Calculated properties

MgCdSn₂As₄ (space group #82) by r2SCAN -> isotropic average of the static dielectric tensor 13.9, mean polar optical phonon energy 28 meV, average phonon energy 20 meV
γ-MnP₄ by r2SCAN -> isotropic average of the static dielectric tensor 21.9, mean polar optical phonon energy 49 meV, average phonon energy 42 meV
Sr₂Hf₃O₈ (space group #12) by r2SCAN -> isotropic average of the static dielectric tensor 13.5, mean polar optical phonon energy 68 meV, average phonon energy 41 meV
MgCdSe₂ (space group #115) by r2SCAN -> isotropic average of the static dielectric tensor 8.0, mean polar optical phonon energy 30 meV, average phonon energy 20 meV